Simulation summary

- tetragonal In3AgTe4 [P-4m2]: r2SCAN+rVV10 E_hull 134 meV/atom, atomization energy per atom 2.89 eV per atom, mass per unit volume 5.36 g cm⁻³, formation energy with SOC -0.242 eV per atom
- pyrochlore Hf2La2O7: vdW-DF3-opt2 enthalpy of formation -3.77 eV per atom
- Ni6AlSb [P4/mmm]: r2SCAN average Bader volume of Ni 12.2 Å³, average Bader volume of Al 5.3 Å³, average Bader volume of Sb 15.7 Å³
- orthorhombic PdCo2 [Pnma]: r2SCAN volume scaling exponent of the magnetic moment 0.25, K 191 GPa
- zinc-blende ZnS [F-43m]: PBEsol highest zone-center phonon frequency with LO-TO splitting 339 1/cm, zone-center LO phonon frequency 339 1/cm; vs experiment: zone-centre LO phonon 352 cm⁻¹ (cubic, 300 K)
- orthorhombic PtCo5Hf6 [Cmmm]: r2SCAN absolute value of the spin moment μS at the Co site (SOC included) 1.56 μB, absolute value of the spin moment μS at the Pt site (SOC included) 0.16 μB, net μ_spin (SOC) 6.25 μB per formula unit
- α-Mg2C3, hole-type charge carriers: r2SCAN+SOC max. power factor/τ (T = 300 K) 13 ×10¹⁰ W/(m K² s), max. power factor/τ (T = 600 K) 36 ×10¹⁰ W/(m K² s), max. power factor/τ (T = 900 K) 62 ×10¹⁰ W/(m K² s)
- monoclinic Ag2La4S [C2/m]: r2SCAN K 49.1 GPa
- monoclinic Ga3Cr2Sc4C3 [C2/c]: r2SCAN mean Bader charge on scandium atoms 1.60 e, mean Bader charge on chromium atoms 0.96 e, mean Bader charge on gallium atoms -0.91 e, mean Bader charge on carbon atoms -1.87 e
- Mn3GeC [I4/mcm]: r2SCAN (remark: without LO-TO splitting) ω_max(Γ) 668 1/cm
- cubic K2TeCl6(211) surface, terminated by a half layer of Cl, with KTeCl (out of K2TeCl2) and 4 Cl beneath and, on the other side, terminated by KCl (out of K2TeCl2), with a half layer of Cl and K2TeCl2 beneath: r2SCAN+rVV10 lowest empty surface level below the bottom of the conduction band 0.42 eV, mean tensile surface stress averaged over in-plane directions 0.1 N/m
- monoclinic AuRb2F6 [C2/m]: r2SCAN electron effective mass m* 5.20 m₀
- CuAu-I ordered In0.5Ga0.5As [P-4m2], C–Te complex (C_As–Te_As), chemically ordered alloy: HSE06 binding energy for EF at the VBM (positive means attraction) 0.38 eV, binding energy for EF at midgap (positive means attraction) 0.38 eV, binding energy for EF at the CBM (positive means attraction) 0.38 eV, binding energy for neutral pair from neutral constituents (positive means attraction) 1.00 eV
- orthorhombic TiNbTa2S8 [Pmm2]: TM near-Fermi-level density of states (DOS, window half-width ≈ 0.4 eV) 0.565 states/eV per atom, spin polarisation of the electronic states near the Fermi level 7.99 %, maximum local spin moment 0.297 μB
- tetragonal GaMnV [I4mm]: MACE-MPA-0 (machine-learned potential) lowest Γ-point phonon frequency excluding acoustic modes (imaginary reported as negative) 132.9 1/cm
- tetragonal ZnAuHf4 [P4/mmm]: r2SCAN calculated bandgap energy 0.00 eV